Simulation summary

According to r2SCAN meta-GGA, orthorhombic Y<sub>3</sub>Rh<sub>4</sub>Sn<sub>4</sub> (Immm) has a Sn 5p orbital occupancy per atom of 2.8 and a Sn 5p-band center vs. E<sub>F</sub> (occupied states) of -3.05 eV.
At the r2SCAN+U level, YCo4Au3O12 (Im-3) shows an O 2p orbital occupancy per atom of 5.0 and a normalized first moment of the occupied O 2p projected density of states about the VBM of -3.60 eV.
At the r2SCAN+rVV10 level, Na6BaI8 (Fm-3m) shows a Ba 5p orbital occupancy per atom of 6.0, a normalized first moment of the occupied Ba 5p projected density of states about the VBM of -11.71 eV, an I 5p orbital occupancy per atom of 5.7 and a normalized first moment of the occupied I 5p projected density of states about the VBM of -0.95 eV.
At the r2SCAN meta-GGA level, PdPt3Sb2 (C2/m) shows a Sb 5p orbital occupancy per atom of 3.2 and a Sb 5p-band center vs. E<sub>F</sub> (occupied states) of -4.90 eV.
According to r2SCAN meta-GGA, MnPdAu2 (P4/mmm) has a Mn 3d orbital occupancy per atom of 5.4, a Mn 3d-band center vs. E<sub>F</sub> (occupied states) of -3.66 eV, a Pd 4d orbital occupancy per atom of 9.5, a Pd 4d-band center vs. E<sub>F</sub> (occupied states) of -2.95 eV, an Au 5d orbital occupancy per atom of 9.7 and an Au 5d-band center vs. E<sub>F</sub> (occupied states) of -4.95 eV.
At the r2SCAN meta-GGA level, tetragonal Zr<sub>2</sub>RhPt<sub>3</sub>Si<sub>4</sub> (P-4m2) shows a Si 3p orbital occupancy per atom of 2.9 and a Si 3p-band center vs. E<sub>F</sub> (occupied states) of -4.66 eV.
At the r2SCAN meta-GGA level, monoclinic Zr<sub>5</sub>MoN<sub>6</sub> (C2/m) shows a Zr 4d orbital occupancy per atom of 2.4, a Zr 4d-band center vs. E<sub>F</sub> (occupied states) of -4.71 eV, a Mo 4d orbital occupancy per atom of 4.8, a Mo 4d-band center vs. E<sub>F</sub> (occupied states) of -3.24 eV, a N 2p orbital occupancy per atom of 4.1 and a N 2p-band center vs. E<sub>F</sub> (occupied states) of -5.57 eV.
At the r2SCAN meta-GGA level, orthorhombic GdCrB<sub>4</sub> (Pbam) shows a Gd 5d orbital occupancy per atom of 2.1, a Gd 5d-band center vs. E<sub>F</sub> (occupied states) of -3.99 eV, a Gd 4f orbital occupancy per atom of 7.0, a Gd 4f-band center vs. E<sub>F</sub> (occupied states) of -4.34 eV, a Cr 3d orbital occupancy per atom of 4.9 and a Cr 3d-band center vs. E<sub>F</sub> (occupied states) of -2.58 eV.
According to r2SCAN meta-GGA, orthorhombic LaZn<sub>2</sub>GaGe (Imm2) has a La 5d orbital occupancy per atom of 2.4, a La 5d-band center vs. E<sub>F</sub> (occupied states) of -2.76 eV, a La 4f orbital occupancy per atom of 0.2, a La 4f-band center vs. E<sub>F</sub> (occupied states) of -1.68 eV, a Zn 3d orbital occupancy per atom of 9.9 and a Zn 3d-band center vs. E<sub>F</sub> (occupied states) of -7.87 eV.
According to r2SCAN+rVV10, rhombohedral La<sub>2</sub>GeS (R-3m) has a La 5d orbital occupancy per atom of 2.0, a La 4f orbital occupancy per atom of 0.1, a La 4f-band center vs. E<sub>F</sub> (occupied states) of -1.48 eV, a Ge 4s orbital occupancy per atom of 1.4, a Ge 4s-band center vs. E<sub>F</sub> (occupied states) of -7.14 eV and a Ge 4p orbital occupancy per atom of 3.1.
According to r2SCAN meta-GGA, monoclinic Hf<sub>2</sub>Zr<sub>4</sub>Sn<sub>3</sub>C<sub>3</sub> (C2/c) has a Hf 5d orbital occupancy per atom of 3.0, a Zr 4d orbital occupancy per atom of 3.0, a Zr 4d-band center vs. E<sub>F</sub> (occupied states) of -2.90 eV, a Sn 5s orbital occupancy per atom of 1.4, a Sn 5s-band center vs. E<sub>F</sub> (occupied states) of -7.76 eV and a Sn 5p orbital occupancy per atom of 2.8.
According to r2SCAN+rVV10, monoclinic C<sub>6</sub>H<sub>5</sub>CuN<sub>4</sub>O<sub>2</sub>S (P2<sub>1</sub>/c) has a Cu 3d orbital occupancy per atom of 9.7, a normalized first moment of the occupied Cu 3d projected density of states about the VBM of -1.45 eV, a C 2p orbital occupancy per atom of 2.4, a normalized first moment of the occupied C 2p projected density of states about the VBM of -6.24 eV, an O 2p orbital occupancy per atom of 4.4 and a normalized first moment of the occupied O 2p projected density of states about the VBM of -4.81 eV.
According to r2SCAN meta-GGA, MgCo2Ga3 (Cmcm) has a Co 3d orbital occupancy per atom of 8.0, a Co 3d-band center vs. E<sub>F</sub> (occupied states) of -2.15 eV, a Ga 4s orbital occupancy per atom of 1.2, a Ga 4s-band center vs. E<sub>F</sub> (occupied states) of -7.08 eV, a Ga 4p orbital occupancy per atom of 2.3 and a Ga 4p-band center vs. E<sub>F</sub> (occupied states) of -4.02 eV.
At the r2SCAN meta-GGA level, orthorhombic YCo<sub>5</sub>P<sub>3</sub> (Cmcm) shows an Y 4d orbital occupancy per atom of 2.2, an Y 4d-band center vs. E<sub>F</sub> (occupied states) of -3.21 eV, a Co 3d orbital occupancy per atom of 7.9, a Co 3d-band center vs. E<sub>F</sub> (occupied states) of -2.30 eV, a P 3p orbital occupancy per atom of 3.7 and a P 3p-band center vs. E<sub>F</sub> (occupied states) of -5.42 eV.
At the r2SCAN meta-GGA level, YSc5Se6 (C2/m) shows an Y 4d orbital occupancy per atom of 2.3, a Sc 3d orbital occupancy per atom of 2.0, a Sc 3d-band center vs. E<sub>F</sub> (occupied states) of -3.20 eV, a Se 4p orbital occupancy per atom of 4.7 and a Se 4p-band center vs. E<sub>F</sub> (occupied states) of -5.32 eV.
According to r2SCAN+rVV10, NbHBr6 (P-1) has a Nb 4d orbital occupancy per atom of 3.6, a H 1s orbital occupancy per atom of 0.6, a normalized first moment of the occupied H 1s projected density of states about the VBM of -5.65 eV, a Br 4p orbital occupancy per atom of 5.2 and a normalized first moment of the occupied Br 4p projected density of states about the VBM of -1.84 eV.
At the r2SCAN+rVV10 level, tetragonal In<sub>2</sub>GaAlS<sub>4</sub> (I-4) shows an In 5s orbital occupancy per atom of 1.9, a normalized first moment of the occupied In 5s projected density of states about the VBM of -2.98 eV, an In 5p orbital occupancy per atom of 0.9, a Ga 4s orbital occupancy per atom of 1.0, a normalized first moment of the occupied Ga 4s projected density of states about the VBM of -8.56 eV and a Ga 4p orbital occupancy per atom of 1.7.
According to r2SCAN+U, trigonal K<sub>3</sub>UNb<sub>2</sub>O<sub>9</sub> (P-3m1) has a Nb 4d orbital occupancy per atom of 2.5, a normalized first moment of the occupied Nb 4d projected density of states about the VBM of -4.33 eV, an O 2p orbital occupancy per atom of 4.8 and a normalized first moment of the occupied O 2p projected density of states about the VBM of -2.86 eV.
At the r2SCAN+rVV10 level, monoclinic C<sub>9</sub>H<sub>12</sub>N<sub>2</sub>O (P2<sub>1</sub>) shows a N 2p orbital occupancy per atom of 3.8 and a normalized first moment of the occupied N 2p projected density of states about the VBM of -5.56 eV.
According to r2SCAN meta-GGA, tetragonal Ca<sub>2</sub>ScPd<sub>4</sub>Ga<sub>3</sub> (P-4m2) has a Ga 4p orbital occupancy per atom of 2.5 and a Ga 4p-band center vs. E<sub>F</sub> (occupied states) of -2.69 eV.
According to r2SCAN+rVV10, Fr2NaInBr6 (Fm-3m) has an In 5s orbital occupancy per atom of 0.9, a normalized first moment of the occupied In 5s projected density of states about the VBM of -5.69 eV, an In 5p orbital occupancy per atom of 1.5, a Br 4p orbital occupancy per atom of 5.6 and a normalized first moment of the occupied Br 4p projected density of states about the VBM of -1.09 eV.
At the r2SCAN+rVV10 level, triclinic C<sub>3</sub>H<sub>15</sub>Mo<sub>3</sub>N<sub>3</sub>S<sub>4</sub> (P-1) shows a C 2p orbital occupancy per atom of 3.1, a normalized first moment of the occupied C 2p projected density of states about the VBM of -5.90 eV, a S 3p orbital occupancy per atom of 4.6 and a normalized first moment of the occupied S 3p projected density of states about the VBM of -2.47 eV.
According to r2SCAN+rVV10, C10H16N2O8 (P-1) has a C 2p orbital occupancy per atom of 2.5, a normalized first moment of the occupied C 2p projected density of states about the VBM of -4.77 eV, a H 1s orbital occupancy per atom of 0.6, a normalized first moment of the occupied H 1s projected density of states about the VBM of -5.73 eV, an O 2p orbital occupancy per atom of 4.7 and a normalized first moment of the occupied O 2p projected density of states about the VBM of -2.76 eV.
At the r2SCAN meta-GGA level, trigonal Rb<sub>3</sub>CaPb<sub>2</sub>F<sub>9</sub> (P-3m1) shows a F 2p orbital occupancy per atom of 5.7 and a normalized first moment of the occupied F 2p projected density of states about the VBM of -3.35 eV.
At the r2SCAN meta-GGA level, hexagonal La<sub>6</sub>AuIn<sub>2</sub> (P-62m) shows a La 5d orbital occupancy per atom of 2.2, a La 5d-band center vs. E<sub>F</sub> (occupied states) of -1.19 eV, a La 4f orbital occupancy per atom of 0.1, a La 4f-band center vs. E<sub>F</sub> (occupied states) of -0.88 eV, an Au 5d orbital occupancy per atom of 9.4 and an Au 5d-band center vs. E<sub>F</sub> (occupied states) of -5.10 eV.
According to r2SCAN meta-GGA, cubic TiCrMn<sub>2</sub> (Fm-3m) has a Ti 3d orbital occupancy per atom of 3.1, a Ti 3d-band center vs. E<sub>F</sub> (occupied states) of -1.49 eV, a Cr 3d orbital occupancy per atom of 4.9, a Cr 3d-band center vs. E<sub>F</sub> (occupied states) of -2.65 eV, a Mn 3d orbital occupancy per atom of 5.8 and a Mn 3d-band center vs. E<sub>F</sub> (occupied states) of -2.50 eV.
According to r2SCAN meta-GGA, tetragonal SrPdAl<sub>3</sub> (I4mm) has a Pd 4d orbital occupancy per atom of 9.4, a Pd 4d-band center vs. E<sub>F</sub> (occupied states) of -3.60 eV, an Al 3p orbital occupancy per atom of 2.3 and an Al 3p-band center vs. E<sub>F</sub> (occupied states) of -2.66 eV.
At the r2SCAN meta-GGA level, tetragonal VPt<sub>9</sub>Sn<sub>2</sub> (P4/mmm) shows a V 3d orbital occupancy per atom of 3.7, a V 3d-band center vs. E<sub>F</sub> (occupied states) of -2.49 eV, a Pt 5d orbital occupancy per atom of 9.0, a Pt 5d-band center vs. E<sub>F</sub> (occupied states) of -3.67 eV, a Sn 5s orbital occupancy per atom of 1.4 and a Sn 5s-band center vs. E<sub>F</sub> (occupied states) of -8.42 eV.
According to r2SCAN meta-GGA, tetragonal Tb<sub>4</sub>Si<sub>2</sub>O<sub>7</sub>S<sub>3</sub> (I4<sub>1</sub>/amd) has a Tb 5d orbital occupancy per atom of 1.4, a normalized first moment of the occupied Tb 5d projected density of states about the VBM of -3.95 eV, a Si 3p orbital occupancy per atom of 0.9, a normalized first moment of the occupied Si 3p projected density of states about the VBM of -6.29 eV, an O 2p orbital occupancy per atom of 5.0 and a normalized first moment of the occupied O 2p projected density of states about the VBM of -4.66 eV.
At the r2SCAN meta-GGA level, Yb3Ir4Ge13 (Pm-3n) shows an Yb 5d orbital occupancy per atom of 2.1, an Yb 5d-band center vs. E<sub>F</sub> (occupied states) of -4.88 eV, an Yb 4f orbital occupancy per atom of 13.7, an Yb 4f-band center vs. E<sub>F</sub> (occupied states) of -0.44 eV, an Ir 5d orbital occupancy per atom of 8.0 and an Ir 5d-band center vs. E<sub>F</sub> (occupied states) of -3.62 eV.
At the r2SCAN+rVV10 level, rhombohedral RbCd<sub>4</sub>As<sub>3</sub> (R-3m) shows a Rb 4p orbital occupancy per atom of 6.0, a Rb 4p-band center vs. E<sub>F</sub> (occupied states) of -11.79 eV, a Cd 4d orbital occupancy per atom of 10, a Cd 4d-band center vs. E<sub>F</sub> (occupied states) of -8.99 eV, an As 4s orbital occupancy per atom of 1.8 and an As 4s-band center vs. E<sub>F</sub> (occupied states) of -10.71 eV.
At the r2SCAN+rVV10 level, Li2TlAlTe4 (I-4) shows a Tl 6s orbital occupancy per atom of 1.3, a normalized first moment of the occupied Tl 6s projected density of states about the VBM of -6.16 eV, a Tl 6p orbital occupancy per atom of 1.6, an Al 3p orbital occupancy per atom of 1.8, a Te 5s orbital occupancy per atom of 1.7 and a normalized first moment of the occupied Te 5s projected density of states about the VBM of -10.31 eV.